First-principles data

Q: What does PBEsol give for NiAu4Ag [P4/mmm]?
A: The unit cell volume is 94.85 Å³, the number of atoms in the cell is 6 and the volume per atom is 15.81 Å³.

Task: estimate the r2SCAN+U+rVV10 result for CuNi$_{2}$O$_{3}$ [C2/m, No. 12].
Answer: unit cell volume (Z = 2) 111.4 Å³

Task: estimate the r2SCAN+rVV10 result for Mn$_{4}$Fe$_{3}$Sb$_{3}$ [P-3m1, No. 164].
Answer: unit cell volume (Z = 2) 338.0 Å³

Q: What does HSE06 give for YRu [Pm-3m]?
A: The unit cell volume is 38.74 Å³ and the number of atoms in the cell is 2.